hexagonal AlN(0001)A with a cubic Cr₃Si(111) overlayer by r2SCAN+rVV10 => minimum interfacial distance 1.90 Å, interface dipole 1.31 eV
Pbam Y4C5(010) on Pnma Ca2Si(001) by r2SCAN+rVV10 => minimum interfacial distance 1.86 Å, interface dipole 0.149 eV
tetragonal NbP(001) with a cubic NbO(100) overlayer by r2SCAN+rVV10 => minimum interfacial distance 2.28 Å
hexagonal GaN(11-20) with a hexagonal TaS₂(0001) overlayer by r2SCAN+rVV10 => minimum interfacial distance 2.62 Å, interface dipole 0.278 eV
tetragonal MgSb₂O₆(100) with a TiSi₂(111) [Fddd] overlayer by r2SCAN+rVV10 => minimum interfacial distance 1.63 Å, interface dipole -1.46 eV
Im-3m Nb(110) on Pm-3m TlCl(110) by r2SCAN+rVV10 => minimum interfacial distance 2.56 Å, interface dipole 0.58 eV
orthorhombic InI(001) with an orthorhombic BaPd(010) overlayer by r2SCAN+rVV10 => minimum interfacial distance 2.68 Å, interface dipole -1.87 eV
cubic MgAl₂O₄(100) with a cubic RuSe₂(100) overlayer by r2SCAN+rVV10 => minimum interfacial distance 2.12 Å